First-principles data

compound & symmetry & theory & result \\
\hline
CeSn3 & Pm-3m, No. 221 & r2SCAN+D3 & unit-cell volume 103.1 Å³; number of formula units Z 1 \\
CaHF & F-43m, No. 216 & PBE & unit-cell volume (12 atoms) 163.7 Å³; volume per atom 13.64 Å³ \\
SrMoW5S8 & P1, No. 1 & PET-MAD-S 1.6 (machine-learned potential) & unit-cell volume 290.2 Å³; number of formula units Z 1; volume per atom 19.35 Å³ \\
YAl & Cmcm & r2SCAN+rVV10 & unit-cell volume 196.6 Å³; number of atoms in the cell 8 \\